Compound & Space group & Functional & Result & experimental value \\
\hline
tetragonal lanthanum diantimonide & I4/mmm & DFT (PBE) & density 6.13 g/cm³; energy above competing phases 154 meV/atom; cohesive energy 3.93 eV/atom; states at Fermi level 0.49 per eV per atom & - \\
orthorhombic EuGe & Pnma & DFT (PBE) & density 7.14 g/cm³; energy above competing phases 8 meV/atom; cohesive energy 3.57 eV/atom; states at Fermi level 1.03 per eV per atom & - \\
rhombohedral Ag$_4$PbP$_{10}$ & R3m & r2SCAN meta-GGA & density 4.94 g/cm³; energy above competing phases -17 meV/atom; cohesive energy 3.28 eV/atom & - \\
Heusler Ru$_2$TiAl & - & r2SCAN meta-GGA & density 8.30 g/cm³; cohesive energy 6.05 eV/atom; states at Fermi level 0.88 per eV per atom & - \\
orthorhombic PdAgPb$_2$Bi$_2$ & F222 & r2SCAN meta-GGA & density 11.47 g/cm³; energy above competing phases 70 meV/atom; cohesive energy 2.91 eV/atom; states at Fermi level 0.44 per eV per atom & - \\
Zn4B6O13 & I-43m & r2SCAN meta-GGA & density 4.27 g/cm³; energy above competing phases -39 meV/atom; cohesive energy 5.78 eV/atom & - \\
tetragonal Li$_2$MgHfO$_4$ & I-4m2 & r2SCAN meta-GGA & density 5.95 g/cm³; energy above competing phases 13 meV/atom; cohesive energy 5.81 eV/atom & - \\
triclinic Tc$_4$O$_{11}$F$_6$ & P-1 & r2SCAN+rVV10 & density 4.24 g/cm³; energy above competing phases 19 meV/atom; cohesive energy 4.69 eV/atom & - \\
monoclinic strontium iron tungstate & P2$_1$/c & r2SCAN+U & density 6.69 g/cm³ & - \\
orthorhombic RbZnNiF$_6$ & Imma & r2SCAN+U & density 4.14 g/cm³ & - \\
Li3GdSb2 & P-3m1 & r2SCAN meta-GGA & density 5.39 g/cm³; energy above competing phases -18 meV/atom; cohesive energy 3.27 eV/atom & - \\
orthorhombic CsLaHgTe$_3$ & Cmcm & r2SCAN meta-GGA & density 5.83 g/cm³; energy above competing phases -30 meV/atom; cohesive energy 3.26 eV/atom & - \\
tetragonal ScCoGa$_5$ & P4/mmm & r2SCAN meta-GGA & density 6.81 g/cm³; energy above competing phases -29 meV/atom; cohesive energy 3.71 eV/atom; states at Fermi level 0.29 per eV per atom & - \\
rhombohedral KVSe$_2$ & R-3m & r2SCAN meta-GGA & density 4.30 g/cm³; energy above competing phases 32 meV/atom; cohesive energy 3.81 eV/atom & - \\
monoclinic Li$_3$NiF$_6$ & C2/m & r2SCAN+U & density 3.21 g/cm³; energy above competing phases 48 meV/atom & - \\
tetragonal CsTi$_2$F$_7$ & P4/mmm & r2SCAN+U & density 3.58 g/cm³; energy above competing phases 12 meV/atom & - \\
tetragonal CsNaH$_2$ & P4/nmm & r2SCAN+rVV10 & density 2.99 g/cm³; energy above competing phases 3 meV/atom; cohesive energy 1.94 eV/atom & - \\
cubic YIr$_3$C & Pm-3m & DFT (PBEsol) & density 15.60 g/cm³; states at Fermi level 0.41 per eV per atom & - \\
orthorhombic YZrP & Pnma & r2SCAN meta-GGA & density 5.49 g/cm³; cohesive energy 5.54 eV/atom; states at Fermi level 0.724 per eV per atom & - \\
tetragonal Mg$_5$Sn$_3$ & P4/nmm & r2SCAN meta-GGA & density 3.92 g/cm³; energy above competing phases 56 meV/atom; cohesive energy 2.48 eV/atom; states at Fermi level 0.21 per eV per atom & - \\
Mn2FeSi & F-43m & r2SCAN meta-GGA & density 7.13 g/cm³; cohesive energy 4.17 eV/atom; states at Fermi level 0.39 per eV per atom & - \\
NaLi2F3 & P-62m & r2SCAN+rVV10 & density 2.10 g/cm³; energy above competing phases 163 meV/atom; cohesive energy 4.14 eV/atom & - \\
La4O4Se3 & Amm2 & r2SCAN+rVV10 & density 6.19 g/cm³; energy above competing phases -36 meV/atom; cohesive energy 6.47 eV/atom & density 6.18 g/cm³ (X-ray density) \\
hexagonal thorium monotelluride & P6$_3$/mmc & r2SCAN+rVV10 & density 9.70 g/cm³; cohesive energy 5.68 eV/atom; states at Fermi level 0.609 per eV per atom & ThTe (CsCl type, Pm-3m): density 10.61 g/cm³ (X-ray density) \\